crystal	symmetry	theory	remark	result
Sc3Sb2Te	I4/mmm	r²SCAN	-	volume of the conventional unit cell 305.6 Å³; number of atoms in the cell 12
Au1 Na2 Sb1	Cmcm	r²SCAN	-	volume of the conventional unit cell (16 atoms) 411.0 Å³; volume per atom 25.69 Å³
Sn2GaNbO6	P4/mmm	SevenNet-l3i5 (machine-learned potential)	-	volume of the conventional unit cell (10 atoms) 129.4 Å³
Mo1 Nb11	Cmmm	r²SCAN	-	volume of the conventional unit cell 426.8 Å³; number of formula units Z 2; volume per atom 17.78 Å³
O2 Sr1	Immm	r²SCAN	-	volume of the conventional unit cell 364.6 Å³; number of formula units Z 8
daubréelite (FeCr$_2$S$_4$)	-	PBE+U	-	volume of the conventional unit cell (56 atoms) 1053 Å³
F2 Li1 Mn1 O8 P2 V1	P1	r²SCAN+U	-	volume of the conventional unit cell 170.9 Å³; number of formula units Z 1; volume per atom 11.39 Å³
Ge1 Li1 Zn1	P6$_3$mc	r²SCAN	-	volume of the conventional unit cell (6 atoms) 97.41 Å³
C1 N1 Ta2	P3m1	GGA-PBE	-	volume of the conventional unit cell 54.54 Å³; number of formula units Z 1; volume per atom 13.63 Å³
BaCuSb	P63/mmc	PET-OMat-S (machine-learned potential)	-	volume of the conventional unit cell (Z = 2) 177.3 Å³
Pt1 Rh1	P$\bar{3}$m1	r²SCAN	-	volume of the conventional unit cell (4 atoms) 58.48 Å³
V2Te3	P-31c	PET-OMat-S (machine-learned potential)	-	volume of the conventional unit cell 500.9 Å³; number of formula units Z 4
TlBiCdSe3	P21/m	r²SCAN+rVV10	-	volume of the conventional unit cell 355.9 Å³; number of formula units Z 2
Br1 P1 Ti1	Pmmn	PBE+D3(BJ)	-	volume of the conventional unit cell (6 atoms) 128.2 Å³; volume per atom 21.37 Å³
zinc-blende CuBr	-	PET-OMat-S (machine-learned potential)	-	volume of the conventional unit cell 185.4 Å³; number of formula units Z 4
Al4 C1 O4	Cmc2$_1$	SevenNet-0+D3(BJ) (machine-learned potential)	-	volume of the conventional unit cell (36 atoms) 448.9 Å³
Mg3 Pd12 W1	P4/mmm	GGA-PBEsol	-	volume of the conventional unit cell (Z = 1) 237.2 Å³; volume per atom 14.82 Å³
MnHgTe2	R3m	PET-OMat-S (machine-learned potential)	not the ground state	volume of the conventional unit cell (hexagonal axes) 410.4 Å³; number of formula units Z 3
Br1 Cs1 F2 Tl1	Imm2	r²SCAN+D3(BJ)	-	volume of the conventional unit cell (20 atoms) 541.6 Å³
Co1 Ni2 Pt2	C2	PET-OMat-S (machine-learned potential)	-	volume of the conventional unit cell (Z = 2) 128.9 Å³
Ag2ZnAlTe4	C2	MACE-MPA-0 (machine-learned potential)	-	volume of the conventional unit cell (16 atoms) 508.2 Å³
Ti2SSe3	P-1	rVV10	-	volume of the conventional unit cell 270.4 Å³; number of formula units Z 2
H2 O4 P1 Tl1	P2$_1$/c	r²SCAN	-	volume of the conventional unit cell 410.9 Å³; number of atoms in the cell 32
Fe2PdZn	P4/mmm	rVV10	not the ground state	volume of the conventional unit cell (4 atoms) 54.87 Å³